{"compound": "Fe-Co-Pd compound FeCo2Pd6", "space_group": "C2/m, #12", "method": "DFT-r2SCAN", "energy above the ground-state hull [meV/atom]": 40, "atomization energy per atom [eV/atom]": 4.36, "N(E_F) [per eV per atom]": 0.63, "unrenormalized Sommerfeld coefficient γ_0 [mJ/(mol K²)]": 13.41, "ρ [g/cm³]": 10.74}
{"compound": "Ru-In compound RuIn2", "space_group": "P4/mmm, #123", "method": "PBEsol+DMFT", "Sommerfeld parameter γ [mJ/(mol K²)]": 3.492}
{"compound": "HfTiN2", "space_group": "I41/amd", "system": "on the lattice of HfZrN2", "method": "PBEsol+DMFT", "Sommerfeld parameter γ [mJ/(mol K²)]": 5.240}
{"compound": "Ag2InGa", "space_group": "R3m", "method": "DFT-r2SCAN", "energy above the ground-state hull [meV/atom]": 91, "atomization energy per atom [eV/atom]": 2.70, "N(E_F) [per eV per atom]": 0.33, "unrenormalized Sommerfeld coefficient γ_0 [mJ/(mol K²)]": 3.12, "ρ [g/cm³]": 8.79}
{"compound": "Mn-Al compound Mn2Al", "space_group": "P-62m, #189", "method": "PBEsol+DMFT", "Sommerfeld parameter γ [mJ/(mol K²)]": 44.76}
{"compound": "calcium platinum phosphide CaPtP", "space_group": "P6_3/mmc, #194", "method": "DFT-r2SCAN", "wavenumber of the lowest-lying optical phonon at the Brillouin zone centre (negative if imaginary) [cm-1]": 58.15, "directionally averaged linear coefficient of thermal expansion (CTE) at 300 K [×10⁻⁶ K⁻¹]": 10.74, "mean Gruneisen parameter ⟨γ⟩ (300 K)": 1.522, "heat capacity at 300 K under constant pressure [J/(mol K)]": 71.40, "S at 298.15 K [J/(mol K)]": 103.74}
{"compound": "Sc3MgO", "space_group": "Pm-3m", "method": "DFT-r2SCAN", "S_vib(50 K) [J/(mol K)]": 4.5, "S_vib(100 K) [J/(mol K)]": 27.0, "S_vib(200 K) [J/(mol K)]": 80.5, "S_vib(298 K) [J/(mol K)]": 122.5, "S_vib(600 K) [J/(mol K)]": 204.0, "S_vib(1000 K) [J/(mol K)]": 266.5}
{"compound": "Hf-W-In compound Hf4WIn3", "space_group": "P4/mmm, #123", "method": "DFT-r2SCAN", "energy above the ground-state hull [meV/atom]": 79, "atomization energy per atom [eV/atom]": 5.23, "N(E_F) [per eV per atom]": 0.72, "unrenormalized Sommerfeld coefficient γ_0 [mJ/(mol K²)]": 13.60, "ρ [g/cm³]": 12.33, "formation energy per atom including spin-orbit coupling [eV/atom]": -0.154}
{"compound": "europium ruthenium boride EuRu4B4", "space_group": "I4_1/acd, #142", "method": "DFT-r2SCAN", "energy above the ground-state hull [meV/atom]": 59, "atomization energy per atom [eV/atom]": 6.19, "N(E_F) [per eV per atom]": 0.88, "unrenormalized Sommerfeld coefficient γ_0 [mJ/(mol K²)]": 18.63, "ρ [g/cm³]": 9.44}
{"compound": "ScIr3Si7", "space_group": "R-3c", "method": "r²SCAN, quasi-harmonic to first order, at constant pressure, with the electrons' part, if any", "heat capacity at constant pressure at 300 K (r2SCAN) [J/(mol K)]": 240}
{"compound": "NaSr4B3N6", "space_group": "Im-3m, #229", "method": "DFT-r2SCAN", "S_vib(50 K) [J/(mol K)]": 24, "S_vib(100 K) [J/(mol K)]": 88, "S_vib(200 K) [J/(mol K)]": 214, "S_vib(298 K) [J/(mol K)]": 311, "S_vib(600 K) [J/(mol K)]": 511, "S_vib(1000 K) [J/(mol K)]": 673}
{"compound": "barium zinc oxide BaZn3O4", "space_group": "Pmn2_1, #31", "method": "PET-MAD, harmonic, on a structure that the potential relaxed and DFT didn't", "upper edge divided by lower edge of the lowest-frequency gap in the phonon spectrum computed with a machine-learning force field (1 without a gap)": 1.1, "E_ZP (ML potential) [meV/atom]": 52.8, "vibrational entropy at 298 K from a machine-learning potential [J/(mol K)]": 197.6}
{"compound": "TiCoIrCu", "space_group": "P4222", "system": "on the lattice of TiCoIrAl", "method": "PBEsol+DMFT", "Sommerfeld parameter γ [mJ/(mol K²)]": 14.424}
{"compound": "Li2CoGeS4", "space_group": "Pc, #7", "method": "DFT-r2SCAN", "S_vib(50 K) [J/(mol K)]": 17.6, "S_vib(100 K) [J/(mol K)]": 57.6, "S_vib(200 K) [J/(mol K)]": 139.2, "S_vib(298 K) [J/(mol K)]": 204.0, "S_vib(600 K) [J/(mol K)]": 332.8, "S_vib(1000 K) [J/(mol K)]": 432.8}
{"compound": "cesium sodium selenide CsNaSe", "space_group": "P4/nmm, #129", "method": "r²SCAN+rVV10", "Cv (T = 50 K) [J/(mol K)]": 39.3, "Cv (T = 100 K) [J/(mol K)]": 60.3, "Cv (T = 200 K) [J/(mol K)]": 70.5, "Cv (T = 298 K) [J/(mol K)]": 72.9, "Cv (T = 600 K) [J/(mol K)]": 74.4, "Cv (T = 1000 K) [J/(mol K)]": 74.7}
{"compound": "Sr2GaSbAs", "space_group": "P2_1/m, #11", "method": "r²SCAN+rVV10", "energy above the ground-state hull [meV/atom]": 120, "atomization energy per atom [eV/atom]": 3.51, "N(E_F) [per eV per atom]": 0.42, "unrenormalized Sommerfeld coefficient γ_0 [mJ/(mol K²)]": 5.00, "ρ [g/cm³]": 4.75, "formation energy per atom including spin-orbit coupling [eV/atom]": -0.959}
{"compound": "Ba3YFe2O8", "space_group": "P-3m1", "method": "r²SCAN+U", "energy above the ground-state hull [meV/atom]": 84, "N(E_F) [per eV per atom]": 0.70, "unrenormalized Sommerfeld coefficient γ_0 [mJ/(mol K²)]": 23.1, "ρ [g/cm³]": 5.32}
{"compound": "ordered Ni3Ge0.5Si0.5", "space_group": "Fm-3m, #225", "method": "r²SCAN, harmonic", "band-edge frequency ratio f_upper/f_lower of the first phononic bandgap calculated with r2SCAN (1 if no gap exists)": 1, "zero-point energy E_ZP from r2SCAN phonons [meV/atom]": 39.5, "vibrational entropy S_vib at 298 K (r2SCAN) [J/(mol K)]": 108.0, "volumetric lattice heat capacity C_V/V at 298 K from r2SCAN harmonic phonons [MJ/(m³·K)]": 3.52}
{"compound": "orthorhombic Ca3AsN", "method": "DFT-r2SCAN", "S_vib(50 K) [J/(mol K)]": 14.5, "S_vib(100 K) [J/(mol K)]": 48.0, "S_vib(200 K) [J/(mol K)]": 106.5, "S_vib(298 K) [J/(mol K)]": 149.0, "S_vib(600 K) [J/(mol K)]": 231.0, "S_vib(1000 K) [J/(mol K)]": 294.0}
{"compound": "ordered Mg2.5Zn0.5Au", "space_group": "Pbam, #55", "method": "DFT-r2SCAN", "energy above the ground-state hull [meV/atom]": 60, "atomization energy per atom [eV/atom]": 2.48, "N(E_F) [per eV per atom]": 0.29, "unrenormalized Sommerfeld coefficient γ_0 [mJ/(mol K²)]": 2.72, "ρ [g/cm³]": 6.61, "formation energy per atom including spin-orbit coupling [eV/atom]": -0.375}
{"compound": "Ag-Au-In compound AgAu3In8", "space_group": "Pm-3m, #221", "method": "PET-OMAD-S (machine-learned potential)", "directionally averaged linear coefficient of thermal expansion (CTE) at 300 K [×10⁻⁶ K⁻¹]": 22.48, "mean Gruneisen parameter ⟨γ⟩ (300 K)": 2.486, "heat capacity at 300 K under constant pressure [J/(mol K)]": 308.4, "S at 298.15 K [J/(mol K)]": 574.6}
{"compound": "HfNbV4", "space_group": "F-43m", "method": "DFT-r2SCAN", "energy above the ground-state hull [meV/atom]": 30, "atomization energy per atom [eV/atom]": 5.25, "N(E_F) [per eV per atom]": 1.47, "unrenormalized Sommerfeld coefficient γ_0 [mJ/(mol K²)]": 20.76, "ρ [g/cm³]": 8.43, "formation energy per atom including spin-orbit coupling [eV/atom]": -0.006}
{"compound": "RbNd2CuS4", "space_group": "Cmcm", "method": "DFT-r2SCAN", "S_vib(50 K) [J/(mol K)]": 36.0, "S_vib(100 K) [J/(mol K)]": 104.0, "S_vib(200 K) [J/(mol K)]": 211.2, "S_vib(298 K) [J/(mol K)]": 283.2, "S_vib(600 K) [J/(mol K)]": 418.4, "S_vib(1000 K) [J/(mol K)]": 519.2}
{"compound": "Li4PtHgGe2", "space_group": "P-4m2", "method": "DFT-r2SCAN", "energy above the ground-state hull [meV/atom]": 0.0, "atomization energy per atom [eV/atom]": 3.03, "N(E_F) [per eV per atom]": 0.24, "unrenormalized Sommerfeld coefficient γ_0 [mJ/(mol K²)]": 4.56, "ρ [g/cm³]": 7.89, "formation energy per atom including spin-orbit coupling [eV/atom]": -0.511}